KAgHoCl<sub>5</sub> (space group C2/c); r2SCAN+rVV10 (remark: 4f levels left out); E<sub>hull</sub> 56 meV/atom; ρ 3.60 g cm⁻³
C8H18N2NiS2 (space group Pc); r2SCAN+rVV10; electron effective mass m<sub>e</sub>* along the c direction 3.4 mₑ; electron effective mass perpendicular to the bc plane 11 mₑ
PaO<sub>2</sub>Cl (space group Cmcm); r2SCAN+rVV10; m<sub>dh</sub>* 1.2 mₑ; N<sub>V</sub> (300 K) 3.4e+19 cm^-3; valence-band separation E<sub>v1</sub> − E<sub>v2</sub> 0.01 eV
Mg<sub>3</sub>BN<sub>3</sub> (space group P6<sub>3</sub>/mmc); r2SCAN; static dielectric constant κ 8.7
CoPdCuSn (space group P3m1); HSE06; computed band-gap energy 0.00 eV
Y<sub>2</sub>ZnS<sub>4</sub> (space group Pnma), native Y interstitial; r2SCAN with HSE06 band edges (remark: further charges may be stable); number of unpaired spins in charge state +3 0.00; number of unpaired spins in charge state +2 1; number of unpaired spins in charge state +1 0.00
CeTeO5 (space group C2/c); r2SCAN; ΔE<sub>f</sub> -2.15 eV/atom
PbMgFe<sub>2</sub>O<sub>6</sub> (space group R3); r2SCAN+U; Fe-projected spin moment magnitude from a calculation with spin-orbit coupling 3.92 μB
LiTcO<sub>4</sub>·3H<sub>2</sub>O (space group P6<sub>3</sub>mc); r2SCAN+rVV10; electron band mass 21.00 mₑ
anticotunnite Li<sub>2</sub>O, T = 300 K; r2SCAN; phonon thermal conductivity 4.0 W/(m K); lattice thermal conductivity without isotope scattering 4.0 W/(m K); lattice thermal conductivity of a polycrystal with 100 nm grains 3.7 W/(m K); lattice contribution to the thermal diffusivity 1.0 mm²/s; constant-volume heat capacity 3.89 MJ/(m³ K); heat-capacity-weighted mean anharmonic linewidth relative to frequency (%) 7.0
Pb (100)–1L GaS interface; r2SCAN+rVV10; unrelaxed work of separation W<sub>sep</sub> 0.262 J m-2; height of the monolayer above the substrate surface 3.47 Å; contact work function 3.94 eV; vacuum level shift on adding the 2D layer 0.0641 eV
YMgPd<sub>6</sub> (space group P4/mmm); r2SCAN; bulk resistivity times mean free path along the axis where the product is largest 12.1 ×10⁻¹⁶ Ω m²
Be<sub>4</sub>PoTe<sub>3</sub> (space group P-43m), temperature: 300; r2SCAN+rVV10; κ<sub>L</sub> along the highest-κ direction at room temperature (r2SCAN, BTE) 41.70 W/(m K); isotope-pure κ<sub>ph</sub> at room temperature, averaged over directions (BTE, r2SCAN) 57.49 W/(m K); relative weight of four-phonon processes in the scattering of heat-conducting phonons at room temperature (r2SCAN Boltzmann transport) 8.7 %; Λ<sub>50</sub> at room temperature (phonon BTE, r2SCAN) 159.1 nm; lattice contribution to the thermal conductivity along a at room temperature (Boltzmann transport, r2SCAN functional) 41.70 W/(m K); component of the lattice thermal conductivity tensor along b at room temperature (DFT-r2SCAN, BTE) 41.70 W/(m K)
Nb<sub>2</sub>W<sub>2</sub>CN<sub>2</sub> (space group C2), ordered, space group C2; PBEsol; V/N 11.4 Å³/atom
PdPt<sub>3</sub> (space group Cmmm); r2SCAN; volume-normalized absorption cross section of a small nanosphere in water (400–700 nm) 11 μm²/μm³; volume-normalized absorption cross section of a small nanosphere in water (700–1350 nm) 1.9 μm²/μm³
Sc2GaSb (space group Cmcm); HSEsol; V/N 22.1 Å³/atom
Hf<sub>2</sub>Ti<sub>2</sub>CN<sub>3</sub> (space group P3m1); HSE06; ΔE<sub>f</sub> -1.46 eV/atom
Hg<sub>2</sub>CdTe<sub>3</sub> (space group Cc); HSE06 + SOC; intrinsic Seebeck coefficient along the direction of highest electrical conductivity at room temperature -247 μV/K; intrinsic Seebeck coefficient along the direction of highest electrical conductivity at 600 K -137 μV/K; intrinsic Seebeck coefficient along the direction of highest electrical conductivity at 900 K -104 μV/K; Seebeck coefficient S of the undoped material at room temperature along the axis of second-highest conductivity -248 μV/K; Seebeck coefficient S of the undoped material at 600 K along the axis of second-highest conductivity -136 μV/K; Seebeck coefficient S of the undoped material at 900 K along the axis of second-highest conductivity -104 μV/K
zinc-blende BeTe, T = 300 K; r2SCAN; phonon thermal conductivity 78 W/(m K); lattice thermal conductivity without isotope scattering 150 W/(m K); lattice thermal conductivity of a polycrystal with 100 nm grains 27 W/(m K); lattice contribution to the thermal diffusivity 51 mm²/s; constant-volume heat capacity 1.52 MJ/(m³ K); heat-capacity-weighted mean anharmonic linewidth relative to frequency (%) 0.23
Rb<sub>2</sub>WI<sub>2</sub>Br<sub>4</sub> (space group I4/mmm); r2SCAN+U+rVV10 shifted to the HSE06 gap; zero-frequency electronic refractive index 2.09; optical permittivity ε<sub>opt</sub> 4.37; refractive index at a wavelength of 589 nm 2.33; Δn (long-wavelength limit) 0.001; birefringence at 589 nm 0.155; threshold energy for direct absorption of 1 per micrometer 2.19 eV
MgSc<sub>2</sub>Se<sub>4</sub> spinel, native Se interstitial, in the growth limit that most favours this defect; r2SCAN with HSE06 band edges; formation energy at the VBM for charge state +2 0.97 eV; formation energy at the VBM for charge state +1 1.10 eV; formation energy at the VBM for charge state 0 1.32 eV; formation energy at the VBM for charge state -2 5.58 eV
K<sub>3</sub>SbO<sub>3</sub> (space group P2<sub>1</sub>3); r2SCAN; C11 33.8 GPa; C12 17.9 GPa; C44 12.6 GPa
U<sub>6</sub>Co (space group I4/mcm); r2SCAN; μ_0M_s 0.14 T; electron spin polarisation at ε<sub>F</sub> 10 %
Sr2MgUO6 (space group P21/c), Sr vacancy; r2SCAN with HSE06 band edges; 0–0 transition energy for electron capture starting from charge state +1 2.94 eV; Franck–Condon shift for electron capture at charge +1 1.13 eV; mean phonon energy E<sub>ph</sub> for capture of an electron by the +1 charge state 89 meV; lower bound on the Huang–Rhys factor S for electron capture in charge state +1 12.7; classical electron capture barrier for charge state +1 0.73 eV; emission peak energy for radiative electron capture in charge state +1 1.81 eV
minrecordite CaZn(CO<sub>3</sub>)<sub>2</sub>, Ca vacancy defect; r2SCAN with HSE06 band edges; 0–0 transition energy for electron capture starting from charge state -1 4.14 eV; Franck–Condon shift for electron capture at charge -1 1.42 eV; mean phonon energy E<sub>ph</sub> for capture of an electron by the -1 charge state 94 meV; lower bound on the Huang–Rhys factor S for electron capture in charge state -1 15.2; classical electron capture barrier for charge state -1 1.30 eV; emission peak energy for radiative electron capture in charge state -1 2.72 eV
VO<sub>2</sub> (space group C2/m); r2SCAN+U; Curie temperature 100 K; mean-field ordering temperature 146 K; Curie-Weiss temperature θ<sub>CW</sub> 141 K; magnon bandwidth 140 meV; spin stiffness D 123 meV Å²; micromagnetic exchange stiffness 1.4 pJ/m [expt.: VO2 (rutile, P42/mnm): Curie-Weiss temperature = -720 K (magnetic susceptibility)]
Ti<sub>2</sub>Ge (space group P6<sub>3</sub>/mmc); PBEsol; lowest optical phonon frequency at Γ (imaginary shown as negative) 117.4 1/cm
Ag<sub>2</sub>Zn<sub>2</sub>F<sub>7</sub> (space group Fd-3m); r2SCAN; Ag-site V<sub>zz</sub> 14.6 ×10²¹ V/m²; Ag quadrupolar asymmetry parameter η<sub>Q</sub> 0.00; Zn-site V<sub>zz</sub> 3.14 ×10²¹ V/m²; Zn quadrupolar asymmetry parameter η<sub>Q</sub> 0.00; absolute value of the nuclear quadrupole coupling constant of zinc 9.25 MHz; highest zero-field quadrupole resonance frequency of the Zn nuclei 2.77 MHz
α-Sn (space group Fd-3m), -2.4% biaxial strain in the (001) plane; HSE06; computed band-gap energy 0.00 eV [expt.: unstrained Sn (α (gray tin), Fd-3m): band gap = 0.0 eV (zero-gap)]
Y<sub>2</sub>S<sub>3</sub> (space group C2/m); r2SCAN+rVV10; NN Y–S separation 2.71 Å
CsSb(AsO<sub>4</sub>)<sub>2</sub> (space group P-3); r2SCAN; m<sub>h</sub> (∥ ab) 9.3 mₑ; hole eff. mass (c direction) 2.5 mₑ
BaAg<sub>2</sub>GeSeS<sub>3</sub> (space group P1); r2SCAN + SOC (remark: The undoped crystal's own electrons and holes change the coefficient by 10 μV/K or more up to 10¹⁸ per cm³ at 900 K, and the second set's often at heavier doping and lower temperature too. Those values hang on the gap, and on giving electrons and holes the same relaxation time. r2SCAN usually makes a gap too narrow. HSE06 gives these bands a gap of 1.46 eV); undoped electrical conductivity over relaxation time at 600 K 0.00050 ×10¹⁸ per Ω m s; undoped electrical conductivity over relaxation time at 900 K 0.017 ×10¹⁸ per Ω m s